Q: What does DFT-r2SCAN give for Lu₂TaNbO₈ (No. 3)?
A: The conventional cell volume (12 atoms) is 142.5 Å³.